{"compound": "BeZnP4", "space_group": "No. 61", "method": "r2SCAN meta-GGA", "volume of the unit cell [Å³]": 855.8, "number of atoms in the cell": 48, "volume per atom [Å³]": 17.83}
{"compound": "Ta2ReMoP4", "space_group": "No. 25", "method": "r2SCAN+rVV10", "volume of the unit cell (Z = 1) [Å³]": 118.9}